Computed values

Compound, Space group, Method, Remark, Excess enthalpy over a mechanical mixture of P63/mmc VRu3 and P63/mmc MoRu3 [meV/atom]
Ru12Mo3V, #44, HISS, doubtful: it includes the strain energy of another functional's geometry, 12.61